{"formula": "MnP5O15", "sg": "P21/m", "xc": "r2SCAN+U+rVV10", "net magnetic moment of the monolayer [μB per formula unit]": 4, "monolayer thickness excluding van der Waals radii [angstrom]": 11.13, "interlayer distance in the bulk crystal [angstrom]": 8.53, "minimum interlayer atom–atom distance [angstrom]": 2.84}